Computed values

r²SCAN run on cubic Ti-Fe-In compound TiFe4In [#216], Va_Ti⁰, 24-atom cell, from the pure elements (remark: doubtful) finished: formation energy = 3.1 eV
r²SCAN run on hexagonal scandium iridium boride (ScIr3B2) [#191], Va_B⁰, B-rich (remark: Another defect let the crystal relax to a form that is 3 meV per atom lower, so the crystal may be unstable, though in a metal so small a gain may come from the sampling of k-points) finished: formation energy = -0.2 eV